| crystal | space group | method | remark | result |
|---|---|---|---|---|
| YMgCu | Cmcm | DFT-r2SCAN | - | Y 4d electron count per atom (filled states) 2.4; Y 4d-band center vs. EF (occupied states) -1.70 eV; Cu 3d electron count per atom (filled states) 9.7; Cu 3d-band center vs. EF (occupied states) -3.20 eV |
| Mn2HfWO8 | Cmmm | DFT-r2SCAN | not the ground state | highest spin magnetic moment among all atomic sites 3.704 μB |
| β-NiMn | - | r²SCAN-L | - | magnetic moment 2.25 μB per atom |
| Li2AlF5 | Cmcm | DFT-HSE06 | - | calculated bandgap 10.03 eV |